Mg3Al2Si3O12 in Ia-3d | vdW-DF2 | bulk modulus 148 GPa [experiment: bulk modulus 173 GPa (pyrope garnet, adiabatic)]
La8BiSb5 in I-4 | r²SCAN+rVV10 | bulk modulus 53 GPa